compound, symmetry, system, experiment, theory, remark, result
Ga₅NP₃As, "Imm2, orthorhombic", "(1 0 0)-oriented surface, 5.6 Å film", -, r²SCAN0, -, theoretical smallest direct gap 1.745 eV
CrFeCoB₄, "Imm2, orthorhombic", -, -, PBE, -, energy of formation -0.4 eV/atom
W₄Co₃B₂, "Cmmm, orthorhombic", -, -, r²SCAN, -, bulk modulus 288 GPa
rock-salt SrS, Fm-3m, +1.5% biaxial strain in the (111) plane, unstrained SrS (Fm-3m): static permittivity = 9.4, PBEsol, -, static permittivity 12
CBr₄, "I4̄2m, tetragonal", -, -, r²SCAN+rVV10, -, energy of formation 0.2 eV/atom
Pb2BrCl3, R3m, -, -, r²SCAN, -, density 5.54 g/cm³
PtGe₂, "Fm3̄m, cubic", -, -, "r²SCAN, for the best-conducting or the mean polarisation", above a zero of ε1 at 1.79 eV that is too damped to count, energy of the lowest plasmon for the best-conducting or the mean polarisation 19.44 eV
BaBiF₅, "P4/nmm, tetragonal", -, -, HSE06, -, theoretical least direct gap 6.61 eV
Sn₂SiO₄, "Cmcm, orthorhombic", -, -, HSE06, -, theoretical band gap 1.9 eV
"SnSe containing 10^18.64 Li atoms/cm³, grown at 283 °C and anion richness 1 (0 = anion-poor, 1 = anion-rich)", -, -, -, r²SCAN, -, log10 of the holes per cm³ 19.31; log10 of the solubility per cm³ 19.44; supersaturation -0.115 eV
rhombohedral LaFeO₃, -, -, "LaFeO3 (perovskite, Pnma): density = 6.631 g/cm³ (from unit-cell volume)", r²SCAN+rVV10, -, density 6.73 g/cm³; cohesive energy 6.39 eV/atom
CaPSe₃, "P2₁/c, monoclinic", -, -, PBE, -, density 3.98 g/cm³; energy above competing phases -49 meV/atom; cohesive energy 3.55 eV/atom
SiNF, "Pca2₁, orthorhombic", -, -, r²SCAN, -, energy of formation -2.2 eV/atom
LiCdVO₄, "I4̄, tetragonal", -, -, TASK, -, theoretical excess of the least direct gap over the band gap in TASK 0.46 eV
ZrBr₂, "R3m, rhombohedral", -, -, HSE06, -, theoretical band gap 1.1 eV
CoCuAl₂, "Fm3̄m, cubic", -, -, PBEsol, -, phonon-limited resistivity at 300 K 10 μΩ cm
CaCdSn, "P6̄2m, hexagonal", -, -, "PET-OMAD, quasi-harmonic to first order, on a structure that the potential relaxed and DFT didn't", -, mean linear thermal expansion at 300 K by a learned potential 18.7 10⁻⁶/K; thermal expansion along a at 300 K by a learned potential 19.8 10⁻⁶/K; thermal expansion along b at 300 K by a learned potential 19.8 10⁻⁶/K; thermal expansion along c at 300 K by a learned potential 16.7 10⁻⁶/K
KNi(SeH)Se, P21/m, -, -, r²SCAN, -, density 3.67 g/cm³; energy above competing phases 82 meV/atom; cohesive energy 3.14 eV/atom
HfRuH₃, "Cmcm, orthorhombic", -, -, r²SCAN, -, net moment 0.0 μB/atom
TaPdPt2, I4/mmm, -, -, r²SCAN, -, density 18.26 g/cm³; energy above competing phases -34 meV/atom; cohesive energy 6.55 eV/atom; states at Fermi level 0.35 per eV per atom
TaW₂C₂, "Cmcm, orthorhombic", -, -, r²SCAN, -, theoretical band gap 0.0 eV
TiHfCN, "P4/mmm, tetragonal", -, -, r²SCAN, without LO-TO splitting, top optical phonon 632 cm-1
ZnTa₂O₆, "P312, trigonal", -, ZnTa2O6 (Pbcn): band gap = 4.36 eV, G0W0 with spin-orbit coupling, -, theoretical band gap 4.7 eV
AlHf₂VO₈, "I4̄, tetragonal", "neutral vanadium-on-hafnium antisite (site 1 of 2), 24-atom cell", -, vdW-DF-cx, -, net spin moment of the cell 1 μB; largest spin moment on one atom 0.823 μB